According to r2SCAN, the Mn-Pt-Cu compound MnPt4Cu3 (I4/mmm) (remark: metallic, and in good metals electrons carry most of the heat) has a B/G of 2.76, a compressional wave velocity of 4.42 km s⁻¹, a transverse speed of sound of 2.19 km s⁻¹, a vm of 2.45 km s⁻¹, a θ_Debye of 305 K and a lower limit of lattice thermal conductivity of 0.85 W/mK.
According to r2SCAN, the Mo-Rh-Pt compound MoRh2Pt4 (C2/m) (remark: metallic, and in good metals electrons carry most of the heat) has a B/G of 2.33, a compressional wave velocity of 5.03 km s⁻¹, a transverse speed of sound of 2.63 km s⁻¹, a vm of 2.94 km s⁻¹, a θ_Debye of 357 K and a lower limit of lattice thermal conductivity of 0.95 W/mK.